First-principles data

## K₂Ge₂F₄ICl (space group No. 6)
DFT (LDA) results
remark: doubtful: it includes the strain energy of another functional's geometry
enthalpy of mixing ΔH_mix from the P21/m end members KGeF₂Cl and KGeF₂I: 20.83 meV/atom